Computed values

[PBEsol+D3(BJ)] As1 B3 N2 (space group #119), -3.6% [001] uniaxial strain: calculated band gap = 0.9 eV